DFT results

* bismuth vanadate (Cmmm, No. 65): DFT (r2SCAN) unit-cell volume (12 atoms) 153.4 Å³
* ordered HgS$_{0.25}$Se$_{0.25}$Te$_{0.5}$ (P3m1, No. 156): DFT (r2SCAN) unit-cell volume (16 atoms) 507.0 Å³, volume per atom 31.69 Å³